crystal; space group; system; method; remark; result
As1 F1 O1; Pna21, no. 33; uniaxial strain ∥ [001]: +1%; r2SCAN+D3(BJ); -; lowest ω_opt(Γ) (< 0 if imaginary) 52.20 1/cm
Ga1 Si1 Ti1; Cmcm, no. 63; (001) plane strained biaxially by +1.2%; r2SCAN+SOC; -; calculated E_gap 0.00 eV
CaLaAgSeTe2; Cmcm; -; hybrid DFT (HSE06); -; lowest ω_opt(Γ) (< 0 if imaginary) 39.56 1/cm
Pb5Zr4TiO15 (PZT 80/20); Cm, no. 8; -; DFT (r2SCAN); -; ΔEf -2.67 eV/atom
ML antimonene contacted by Sc(0001); -; -; r2SCAN+rVV10; the sheet didn't stay whole; "unrelaxed separation energy per unit area 3.23 J/m^2; vertical separation dz at the interface 2.26 Å; contact work function 3.50 eV; vacuum-level shift ΔE_vac upon sheet adsorption 0.792 eV"
Ir1 Ni2 W1; Pmmn, no. 59; -; DFT (r2SCAN); -; "ε2 at 0.5 eV excluding the intraband (Drude) term 69; ε2 at 0.75 eV excluding the intraband (Drude) term 50; ε2 at 1 eV excluding the intraband (Drude) term 42; ε2 at 1.25 eV excluding the intraband (Drude) term 37; ε2 at 1.5 eV excluding the intraband (Drude) term 39; ε2 at 2 eV excluding the intraband (Drude) term 41"
Ag1 Cs1 S1; Cmcm, no. 63; -; r2SCAN+rVV10 shifted to the HSE06 gap; -; "direct absorption edge (α = 1 μm⁻¹) 3.53 eV; calculated excess of the optical onset over the energy gap 0.58 eV; direct absorption edge (α = 10 μm⁻¹) 3.88 eV; coefficient of direct absorption for 589 nm light 0.00 per μm; ideal solar cell efficiency for a 0.5 μm thick absorber with direct absorption only 1.1 %"
MgZnTe2; Cm; at 300 K; r2SCAN+rVV10; -; "frequency below which phonons contribute 50% of κL 32 1/cm; frequency below which phonons contribute 90% of κL 72 1/cm"
Au8 Cu3 Pd8; P-1, no. 2; -; DFT (r2SCAN); -; "4d-projected local density of states at the Fermi level per eV per palladium atom 0.44; 3d-projected local density of states at the Fermi level per eV per copper atom 0.095; 5d-projected local density of states at the Fermi level per eV per gold atom 0.097"
WRe4C2N; P-6m2; -; DFT (r2SCAN); -; "modulus of elasticity in shear 252 GPa; Young's modulus 630 GPa"
In2 S6 Zr3; C2/m, no. 12; (010) plane strained biaxially by -0.75%; DFT-PBEsol; -; "density of electronic states g(E) within roughly 0.4 eV on either side of the Fermi level 0.348 states/eV per atom; strain energy Es 0.873 meV per atom; average in-plane stress (σxx + σyy)/2 (tensile > 0) -0.762 GPa"
ZnS (zinc sulfide); P42/mnm, no. 136; (301) surface; DFT (r2SCAN); -; surface formation energy 0.45 J/m^2
As4 Cu4 Ge3 Si1 Zr4; I-42m, no. 121; -; hybrid DFT (HSE06); doubtful: it includes the strain energy of another functional's geometry; excess enthalpy over a mechanical mixture of P4/nmm ZrCuGeAs and P4/nmm ZrCuSiAs 1.426 meV per atom
BaRhIrSn2; P4/nmm; (100) surface, 6.9 Å film; r2SCAN+SOC; -; density of electronic states g(E) within roughly 0.2 eV on either side of the Fermi level 0.596 states/eV per atom
S4 Ti1 Zr1; C2/m, no. 12; -; hybrid DFT (HSE06); -; "calculated direct band gap 1.15 eV; calculated band gap with SOC 1.10 eV"
Ag5 Se4 Y1; Immm, no. 71; -; DFT (r2SCAN); -; cell volume per atom 23.7 Å³/atom